Calculated properties

With TM, we obtain for monoclinic InPS2Se2 in No. 5 a cell volume (12 atoms) of 306.2 Å³ and a volume per atom of 25.52 Å³.